Simulation summary

Q: What does vdW-DF2 give for Sc3BiSeTe5 in Cm (+2% biaxial strain in the (100) plane, other dimensions held)?
A: The strain energy per atom is 6.058 meV atom⁻¹ and the direction-averaged in-plane stress σip (positive for tension) is 1.436 GPa.